According to DFT-r2SCAN, V6SiSb (Pm-3) has a Re εr at 633 nm wavelength of -3.1 and an imaginary dielectric function ε2(633 nm) of 33.

According to DFT-r2SCAN, Co2HfSc2 (No. 15) has a Re εr at 633 nm wavelength of 0.38 and an imaginary dielectric function ε2(633 nm) of 24.